Compound  Symmetry  Functional  Fröhlich coupling constant αh  Fröhlich α for electrons
orthorhombic Sn3GeO8  Immm  r²SCAN  2.6  1.0
Ag2ZnSnTe4  I-4  r²SCAN  0.18  0.092